Simulation summary

| Formula | Space group | Functional | Result |
|---|---|---|---|
| Na₂HgSiS₂Se₂ | C2 | r²SCAN | conventional cell volume 386.1 Å³; number of atoms in the cell 16; volume per atom 24.13 Å³ |
| Ti₄Mo₂C₃P₃ | C2/c | r²SCAN | conventional cell volume 599.0 Å³; number of formula units Z 4 |
| MnWB | P4/mbm | MACE-MPA-0 (machine-learned potential) | conventional cell volume 127.5 Å³; number of atoms in the cell 12 |
| Zr4Pd5In | P4/mmm | HISS | conventional cell volume 184.9 Å³; number of atoms in the cell 10; volume per atom 18.49 Å³ |
| TaW₃Mo₄ | Pmm2 | vdW-DF2 | conventional cell volume 139.7 Å³; number of atoms in the cell 8; volume per atom 17.46 Å³ |
| Hf₂SnSiO₈ | Cmm2 | BEEF-vdW | conventional cell volume 275.2 Å³; number of formula units Z 2; volume per atom 11.46 Å³ |
| CeTe | Pm-3m | r2SCAN+rVV10 | conventional cell volume (2 atoms) 59.00 Å³ |
| RbTlSn₂F₆ | P1 | r2SCAN+rVV10 | conventional cell volume 192.4 Å³; number of atoms in the cell 10; volume per atom 19.24 Å³ |
| Hf₅SiN₈ | I-4 | PET-MAD-S 1.6 (machine-learned potential) | conventional cell volume (28 atoms) 358.5 Å³; volume per atom 12.80 Å³ |
| TlSrMnI₅ | C2/c | r2SCAN+U+rVV10 | conventional cell volume 1417 Å³; number of formula units Z 4 |
| Sr₃La₃ScTe₈ | R-3m | r2SCAN+rVV10 | conventional cell volume (hexagonal axes, 45 atoms) 1640 Å³ |
| InTeI | P2₁/c | PBE+D3(BJ) | conventional cell volume (Z = 4) 419.9 Å³ |
| UO₂(OH)₂ | Pbca | r2SCAN+rVV10 | conventional cell volume 341.6 Å³; number of formula units Z 4 |
| Ti₃NbGe₂ | P-62m | r²SCAN | conventional cell volume (Z = 3) 299.2 Å³ |
| In4N2PAs | Pmm2 | PET-OMAD-S (machine-learned potential) | conventional cell volume 164.8 Å³; number of formula units Z 1; volume per atom 20.60 Å³ |
| NaSc2BiO6 | R3 | DFT-LDA | conventional cell volume (hexagonal axes) 366.3 Å³; number of atoms in the cell 30; volume per atom 12.21 Å³ |
| S | Pmma | PET-MAD-S 1.6 (machine-learned potential) | conventional cell volume 79.75 Å³; number of atoms in the cell 4; volume per atom 19.94 Å³ |
| α-WO₃ | P4/nmm | GGA-PBE | conventional cell volume (8 atoms) 114.6 Å³ |
| Zr₃NbSe₈ | R-3m | r2SCAN+D3(BJ) | conventional cell volume (hexagonal axes) 903.7 Å³; number of formula units Z 3 |
| Ga₄B₂N₄AsP | Cm | r²SCAN | conventional cell volume 285.1 Å³; number of atoms in the cell 24 |
| Ca₆HfS₈ | Fm-3m | HSE | conventional cell volume 1445 Å³; number of atoms in the cell 60; volume per atom 24.09 Å³ |
| Ca5Ga6O14 | Cmc21 | r²SCAN | conventional cell volume 1356 Å³; number of formula units Z 4 |
| Cd₂AsBr | I-42d | r2SCAN+rVV10 | conventional cell volume 489.4 Å³; number of atoms in the cell 16 |
| TiMoS₄ | P-6m2 | PBE+D3(BJ) | conventional cell volume 106.3 Å³; number of atoms in the cell 6; volume per atom 17.72 Å³ |